Simulation summary

formula	space group	method	result
GaAlSb<sub>2</sub>	R3m	PBE+D3(BJ)	volume of the unit cell (hexagonal axes) 349.8 Å³; number of formula units Z 3
Sr4AlGaTa2O12	P4/m	GGA-PBEsol	volume of the unit cell 241.5 Å³; number of atoms in the cell 20
Sr<sub>2</sub>FeWSe<sub>6</sub>	Fm-3m	AM05	volume of the unit cell 963.9 Å³; number of formula units Z 4
K<sub>2</sub>AcClF<sub>4</sub>	P4/mmm	r2SCAN+rVV10	volume of the unit cell (8 atoms) 162.6 Å³; volume per atom 20.33 Å³